DFT results

Within r2SCAN+rVV10, Rb3GeSe3 (space group C2/m, monoclinic) is found to have a Ge-site V_zz of -3.55 ×10²¹ V/m², a quadrupole asymmetry parameter for germanium of 0.04, a magnitude of the Ge quadrupole coupling constant of 16.8 MHz and a highest zero-field quadrupole resonance frequency of the Ge nuclei of 2.80 MHz.

CsCd2Zn2As3 (space group P4mm, tetragonal) was studied in r2SCAN+rVV10, where its Zn-site V_zz equals -4.70 ×10²¹ V/m², its quadrupole asymmetry parameter for zinc equals 0.32, its magnitude of the Zn quadrupole coupling constant equals 13.9 MHz and its highest zero-field quadrupole resonance frequency of the Zn nuclei equals 4.08 MHz.

Sr2Cu2CoO2Se2 (space group I4/mmm, tetragonal) was studied in r2SCAN meta-GGA, where its Sr-site V_zz equals 1.18 ×10²¹ V/m², its quadrupole asymmetry parameter for strontium equals 0.00, its magnitude of the Sr quadrupole coupling constant equals 8.71 MHz, its highest zero-field quadrupole resonance frequency of the Sr nuclei equals 1.45 MHz, its Cu-site V_zz equals -0.163 ×10²¹ V/m² and its quadrupole asymmetry parameter for copper equals 0.07.

Within r2SCAN meta-GGA, Rb2HPO4·2H2O (space group P21/c) is found to have a P-site V_zz of 4.03 ×10²¹ V/m² and a quadrupole asymmetry parameter for phosphorus of 0.12.

Within r2SCAN+rVV10, CsTl2InCl6 (space group R-3, rhombohedral) is found to have a Cs-site V_zz of 8.18 ×10²¹ V/m², a quadrupole asymmetry parameter for cesium of 0.00, a magnitude of the Cs quadrupole coupling constant of 0.678 MHz, a highest zero-field quadrupole resonance frequency of the Cs nuclei of 0.145 MHz, a Tl-site V_zz of -0.39 ×10²¹ V/m² and a quadrupole asymmetry parameter for thallium of 0.00.

Sr5Al5Sb (space group P-6m2) was studied in r2SCAN meta-GGA, where its Sb-site V_zz equals -2.81 ×10²¹ V/m², its quadrupole asymmetry parameter for antimony equals 0.00, its magnitude of the Sb quadrupole coupling constant equals 36.8 MHz and its highest zero-field quadrupole resonance frequency of the Sb nuclei equals 11.1 MHz.

Ra2NBr (space group R-3m) was studied in r2SCAN+rVV10, where its Ra-site V_zz equals -2.76 ×10²¹ V/m², its quadrupole asymmetry parameter for radium equals 0.00, its N-site V_zz equals 0.57 ×10²¹ V/m², its quadrupole asymmetry parameter for nitrogen equals 0.00, its magnitude of the N quadrupole coupling constant equals 0.284 MHz and its highest zero-field quadrupole resonance frequency of the N nuclei equals 0.213 MHz.

Rb2Cd2Si2O7 (space group P-31m) was studied in r2SCAN meta-GGA, where its Si-site V_zz equals 4.09 ×10²¹ V/m² and its quadrupole asymmetry parameter for silicon equals 0.00.